Simulation summary

Task: estimate the r2SCAN+rVV10 result for glassy Ga–Zn–Mg–O (27.2 at.% Ga, 13.8 at.% Zn, 2.2 at.% Mg and 56.8 at.% O) (remark: a learned potential made the glass; this method failed its lab check; its conductivities tend to be low).
Answer: thermal conductivity (Allen-Feldman, 100 K) 0.480 W m-1 K-1, thermal conductivity (Allen-Feldman, 150 K) 0.623 W m-1 K-1, thermal conductivity (Allen-Feldman, 200 K) 0.716 W m-1 K-1, thermal conductivity (Allen-Feldman, 250 K) 0.779 W m-1 K-1, thermal conductivity (Allen-Feldman, 400 K) 0.877 W m-1 K-1 and thermal conductivity (Allen-Feldman, 500 K) 0.906 W m-1 K-1